compound	symmetry	system	theory	remark	surface energy γ [J m⁻²]
(11-20) rhombohedral Ga5P2Sb3 surface	R3m	d_slab = 8.3 Å	PET-OMAD-S (machine-learned potential)	-	0.51
(010) triclinic GaZn3Sr3 surface	P-1	d_slab = 11.1 Å	MS0	doubtful: it includes the strain energy of another functional's geometry	0.39
(1-10) triclinic Ta15Sr8SbO48 surface	P1	-	r²SCAN	-	1.27
(110) orthorhombic ReMoCsO7 surface	Cmc21	-	r2SCAN+U+rVV10	-	0.36
UTeSe	Pnma	(101) surface, ending in Te over U	r2SCAN+rVV10	-	0.75
(111) cubic Au16ScY15 surface	Fm-3m	-	GGA-PBEsol	-	1.23
(110) tetragonal ZnAgAu2 surface	P4/mmm	d_slab = 6.3 Å	PET-MAD-S 1.6 (machine-learned potential)	-	0.99
(001) tetragonal PaP2 surface	P4/nmm	terminated by P over Pa	r²SCAN	-	0.80
(010) orthorhombic Pd3Ta surface	Pmmn	-	r²SCAN	-	1.91
(100) monoclinic ScCu2YS4 surface	P21/m	-	r²SCAN	-	0.59
TbPd2Cu3	P6/mmm	(21-30) surface	r²SCAN	-	1.64
(100) spinel CdY2S4 surface	Fd-3m	-	r²SCAN	-	0.67
(100) tetragonal UMgPbBa3O9 surface	P4/nmm	-	r²SCAN	-	0.97
(10-10) hexagonal MnSc6Sb2 surface	P-62m	terminated by Sc over Sb	r²SCAN	-	1.08
(0001) trigonal Ta2NiBa3O9 surface	P-3m1	-	r²SCAN	-	1.06
(10-10) trigonal NbLi2F6 surface	P-31m	d_slab = 8.6 Å	GGA-PBEsol	-	0.28